According to r2SCAN+rVV10, α-SSn [Pnma] has a heat capacity at 50 K and constant volume of 19.2 J/(mol K), a heat capacity at 100 K and constant volume of 34.0 J/(mol K), a heat capacity at 200 K and constant volume of 44.6 J/(mol K), a heat capacity at 298 K and constant volume of 47.4 J/(mol K), a heat capacity at 600 K and constant volume of 49.2 J/(mol K) and a heat capacity at 1000 K and constant volume of 49.6 J/(mol K). When it is measured, the heat capacity is 49.3 J/(mol K) (B29, 298.15 K). At the PBEsol+DMFT level, CdInPd3Si [R3m] shows a linear specific heat coefficient γ of 6.342 mJ/(mol K²).